Within r²SCAN+U shifted to the HSE06 gap, cubic Rb₂CdMnF₆ [Fm-3m, no. 225] is found to have a direct optical absorption onset E_onset at 10 μm⁻¹ of 5.62 eV, an α_direct at λ = 589 nm of 0.00 per μm and a maximum theoretical PV efficiency for a 0.5-micrometer-thick absorber (direct absorption only) of 0.0 %.
cubic Sr₆SnO₈ [Fm-3m, no. 225] was studied in r²SCAN shifted to the HSE06 gap, where its direct optical absorption onset E_onset at 10 μm⁻¹ equals 5.64 eV, its α_direct at λ = 589 nm equals 0.00 per μm and its maximum theoretical PV efficiency for a 0.5-micrometer-thick absorber (direct absorption only) equals 0.0 %.
Within r²SCAN+U shifted to the HSE06 gap, triclinic BaFe(BO₃)₂ [P-1, no. 2] is found to have a direct optical absorption onset E_onset at 10 μm⁻¹ of 1.60 eV and a maximum theoretical PV efficiency for a 0.5-micrometer-thick absorber (direct absorption only) of 28.9 %.